## Ti2TaNi2PdGe3 (space group Amm2)
PBEsol results
unit-cell volume (Z = 2): 255.6 Å³